- RhPt3 in #221: DFT-r2SCAN DOS at the Fermi level (SOC included) 1.45 per eV per atom, atomisation energy per atom including spin-orbit effects 5.20 eV/atom
- ScTa2Al4 in I4/mmm: DFT-r2SCAN DOS at the Fermi level (SOC included) 0.36 per eV per atom, atomisation energy per atom including spin-orbit effects 5.16 eV/atom
- LaAu2Ga3 in #12: DFT-r2SCAN DOS at the Fermi level (SOC included) 0.44 per eV per atom
- Th2Al2C3 in #58: DFT-r2SCAN DOS at the Fermi level (SOC included) 0.06 per eV per atom
- Hf3MoMn8 in P1: DFT-r2SCAN DOS at the Fermi level (SOC included) 0.75 per eV per atom
- Tl3RhCl7 in #8: r²SCAN+rVV10 DOS at the Fermi level (SOC included) 0.64 per eV per atom
- MgPt4Zn2Ge in #123: DFT-r2SCAN DOS at the Fermi level (SOC included) 0.24 per eV per atom
- Ba2LaIn2Sb4 in #12: r²SCAN+rVV10 DOS at the Fermi level (SOC included) 0.38 per eV per atom
- Ta6CoGa2 in #189: DFT-r2SCAN DOS at the Fermi level (SOC included) 0.51 per eV per atom
- YbOSe in #129: DFT-r2SCAN DOS at the Fermi level (SOC included) 1.34 per eV per atom
- La2Rh4AuAs3 in #115: DFT-r2SCAN DOS at the Fermi level (SOC included) 0.39 per eV per atom
- Rb4Np3ZrS8 in #166: r²SCAN+rVV10 DOS at the Fermi level (SOC included) 0.22 per eV per atom
- WAlGe in #107: DFT-r2SCAN DOS at the Fermi level (SOC included) 0.42 per eV per atom
- Yb4Rh7Ge6 in #229: DFT-r2SCAN DOS at the Fermi level (SOC included) 1.48 per eV per atom
- Ba2Ag5Au12 in #166: DFT-r2SCAN DOS at the Fermi level (SOC included) 0.24 per eV per atom
- NiV2Te6 in C2/m: r²SCAN+rVV10 DOS at the Fermi level (SOC included) 0.35 per eV per atom